DFT results

Within EAM (force field), Fe<sub>3</sub>Co<sub>4</sub>PtNi<sub>4</sub> (No. 25) is found to have a volume of the conventional unit cell of 136.0 Å³ and a number of formula units Z of 1.

Within PET-OMat-S (machine-learned potential), AuAl<sub>2</sub>S<sub>3</sub>I (No. 8) is found to have a volume of the conventional unit cell of 345.1 Å³, a number of formula units Z of 2 and a volume per atom of 24.65 Å³.

Within r2SCAN meta-GGA, EuCdGeS<sub>4</sub> (No. 40) is found to have a volume of the conventional unit cell (Z = 4) of 670.9 Å³.

Within r2SCAN meta-GGA, ordered Hg<sub>0.5</sub>Zn<sub>0.5</sub>S (No. 115) is found to have a volume of the conventional unit cell of 90.24 Å³ and a number of atoms in the cell of 4.

Within DFT (PBE), CaAs (P-62m) is found to have a volume of the conventional unit cell (12 atoms) of 319.7 Å³.

Within MACE-MPA-0 (machine-learned potential), CoAl (No. 198) is found to have a volume of the conventional unit cell (Z = 4) of 96.64 Å³.

Within DFT (PBEsol), Mg<sub>3</sub>CdZn<sub>2</sub>Te<sub>6</sub> (No. 156) is found to have a volume of the conventional unit cell (Z = 1) of 380.5 Å³.

GaLuO<sub>3</sub> (No. 160) was studied in MACE-MPA-0 (machine-learned potential), where its volume of the conventional unit cell (hexagonal axes, Z = 3) equals 194.5 Å³ and its volume per atom equals 12.97 Å³.

MgCdS2 (R3m) was studied in DFT-LDA, where its volume of the conventional unit cell (hexagonal axes, 12 atoms) equals 273.3 Å³.

Within SevenNet-0 (machine-learned potential), Sn<sub>2</sub>CSiO<sub>8</sub> (No. 65) is found to have a volume of the conventional unit cell (Z = 2) of 279.0 Å³.

Within DFT (PBE), K2Zn3P2Br2 (Ima2) is found to have a volume of the conventional unit cell (Z = 4) of 1032 Å³.

Zn5Se2S2Te (Imm2) was studied in Stillinger-Weber (force field), where its volume of the conventional unit cell equals 456.8 Å³ and its number of formula units Z equals 2.

zincblende InSb was studied in WC, where its volume of the conventional unit cell (Z = 4) equals 276.7 Å³ and its volume per atom equals 34.59 Å³.

Within r2SCAN+U, Na<sub>2</sub>CuRhF<sub>8</sub> (No. 12) is found to have a volume of the conventional unit cell of 316.6 Å³, a number of formula units Z of 2 and a volume per atom of 13.19 Å³.

Li2MoN2 (R3m) was studied in r2SCAN meta-GGA, where its volume of the conventional unit cell (hexagonal axes) equals 136.2 Å³ and its number of atoms in the cell equals 15.

Hf<sub>2</sub>TiS<sub>6</sub> (No. 2) was studied in vdW-DF-cx, where its volume of the conventional unit cell equals 183.4 Å³ and its number of formula units Z equals 1.

Within r2SCAN meta-GGA, Zr<sub>6</sub>RuSn<sub>2</sub> (No. 174) is found to have a volume of the conventional unit cell of 397.1 Å³ and a number of atoms in the cell of 18.

Within r2SCAN meta-GGA, BaAg<sub>2</sub>Sn<sub>2</sub> (No. 139) is found to have a volume of the conventional unit cell of 270.3 Å³, a number of formula units Z of 2 and a volume per atom of 27.03 Å³.

YSc<sub>3</sub>Ge<sub>4</sub> (No. 25) was studied in r2SCAN meta-GGA, where its volume of the conventional unit cell (Z = 1) equals 160.2 Å³.

BaPtSn<sub>2</sub> (No. 166) was studied in GAM, where its volume of the conventional unit cell (hexagonal axes) equals 361.4 Å³ and its number of atoms in the cell equals 12.

Within PET-MAD-S 1.6 (machine-learned potential), In<sub>3</sub>Ga<sub>3</sub>As<sub>4</sub>Sb<sub>2</sub> (No. 156) is found to have a volume of the conventional unit cell (Z = 1) of 331.9 Å³ and a volume per atom of 27.66 Å³.

Within BEEF-vdW, KAlS3 (Cmc21) is found to have a volume of the conventional unit cell (20 atoms) of 535.2 Å³ and a volume per atom of 26.76 Å³.

Within r2SCAN meta-GGA, PtCoPb2O6 (R-3) is found to have a volume of the conventional unit cell (hexagonal axes) of 365.9 Å³, a number of formula units Z of 3 and a volume per atom of 12.20 Å³.

Within HSE06+D3, ordered Al<sub>0.5</sub>In<sub>0.5</sub>SiO<sub>3</sub> (No. 149) is found to have a volume of the conventional unit cell (10 atoms) of 130.4 Å³ and a volume per atom of 13.04 Å³.